Simulation summary

With r2SCAN, we obtain for As1 Ga1 In3 P3 (Cm, #8) a cell volume of 398.6 Å³ and a number of formula units Z of 2.
With HSE06, we obtain for γ-cuprous bromide (F-43m, #216) a cell volume (8 atoms) of 188.2 Å³ and a volume per atom of 23.53 Å³.
Calculations on Ti4Ni2O (Fd-3m) with vdW-DF2 yield a cell volume of 1533 Å³ and a number of atoms in the cell of 112.
Calculations on Bi1 Sc2 Tm1 (P4/mmm, #123) with r2SCAN yield a cell volume of 101.1 Å³ and a number of atoms in the cell of 4.
With HSEsol, we obtain for Al1 Ru1 Y1 (P-62m, #189) a cell volume of 164.3 Å³ and a number of atoms in the cell of 9.
With PET-MAD-S 1.6 (machine-learned potential), we obtain for CuS (P63mc) a cell volume (4 atoms) of 69.05 Å³.
With r2SCAN, we obtain for Hf2 Li1 Mg2 N6 Ta1 (Fddd, #70) a cell volume of 1038 Å³ and a number of formula units Z of 8.
With vdW-DF3-opt2, we obtain for Ga4 P3 Sb1 (P-43m, #215) a cell volume (8 atoms) of 179.4 Å³ and a volume per atom of 22.43 Å³.
Calculations on MnAl2Te4 (Pnma) with r2SCAN+rVV10 yield a cell volume of 815.1 Å³ and a number of formula units Z of 4.
Calculations on O8 Te3 Zr1 (Ia-3, #206) with r2SCAN+D4 yield a cell volume (96 atoms) of 1437 Å³.
With PBEsol, we obtain for Ta2N3 (P-3m1) a cell volume of 51.16 Å³ and a number of formula units Z of 1.
Calculations on F7 Hf1 Sc1 (Cmmm, #65) with r2SCAN yield a cell volume of 496.8 Å³ and a number of atoms in the cell of 36.
With r2SCAN, we obtain for As1 Co1 V1 (F-43m, #216) a cell volume of 166.9 Å³ and a number of atoms in the cell of 12.
Calculations on Bi2 Cs3 La1 Se6 (C2/m, #12) with r2SCAN+rVV10 yield a cell volume of 822.2 Å³ and a number of formula units Z of 2.
Calculations on Cu2ZnGeTe4 (Aem2) with SevenNet-l3i5 (machine-learned potential) yield a cell volume (32 atoms) of 904.1 Å³ and a volume per atom of 28.25 Å³.
With r2SCAN+D3(BJ), we obtain for Mo1 O7 S1 W3 (Pm, #6) a cell volume (Z = 1) of 148.7 Å³.
With PBE0, we obtain for low-temperature germanium(IV) sulfide (Fdd2, #43) (remark: it relaxed far from the starting structure) a cell volume (Z = 24) of 2075 Å³.
Calculations on Ti4CoN2 (C2/m) with r2SCAN+rVV10 yield a cell volume (Z = 2) of 175.0 Å³ and a volume per atom of 12.50 Å³.
Calculations on Hf1 O8 Sn3 (Pmmm, #47) with PBEsol yield a cell volume (12 atoms) of 147.3 Å³.
With SevenNet-l3i5 (machine-learned potential), we obtain for Ag1 K1 O1 (P4/nmm, #129) a cell volume (Z = 2) of 108.6 Å³ and a volume per atom of 18.10 Å³.
Calculations on Ti4SiC2 (Cmcm) with r2SCAN yield a cell volume (112 atoms) of 1462 Å³ and a volume per atom of 13.05 Å³.
Calculations on Hf3Sb (Pm-3n) with r2SCAN yield a cell volume of 171.1 Å³ and a number of atoms in the cell of 8.
With MACE-MPA-0 (machine-learned potential), we obtain for Ti3 Zn1 (Pm-3m, #221) a cell volume (Z = 1) of 64.63 Å³.
With r2SCAN, we obtain for HfTa2Fe2CuInSb2 (Imm2) a cell volume (Z = 2) of 324.0 Å³ and a volume per atom of 18.00 Å³.
Calculations on C$_{25}$H$_{20}$Cl$_{4}$O$_{8}$S$_{4}$Si (I-4, #82) with r2SCAN+rVV10 yield a cell volume of 1473 Å³, a number of atoms in the cell of 124 and a volume per atom of 11.88 Å³.
Calculations on L21 Ni$_{2}$HfGa with r2SCAN yield a cell volume (16 atoms) of 218.6 Å³.
With PBE, we obtain for Ni2 Sn2 Sr1 (P4/nmm, #129) a cell volume (Z = 2) of 211.6 Å³ and a volume per atom of 21.16 Å³.
With r2SCAN, we obtain for Al1 As1 In4 Sb4 (Imm2, #44) a cell volume of 652.0 Å³ and a number of formula units Z of 2.
Calculations on MnCoNi10 (C2/m) with MEAM (force field) yield a cell volume of 265.6 Å³ and a number of formula units Z of 2.
Calculations on Hg1 Mg1 S2 (Pmn2$_{1}$, #31) with mBEEF yield a cell volume (8 atoms) of 194.1 Å³ and a volume per atom of 24.26 Å³.
With PBEsol, we obtain for Br3 Cs1 Pd1 (C2/m, #12) a cell volume of 716.2 Å³ and a number of atoms in the cell of 20.
Calculations on ZrSe$_{2}$ (zirconium diselenide) (P2$_{1}$/c, #14) with PBEsol yield a cell volume (Z = 4) of 271.1 Å³.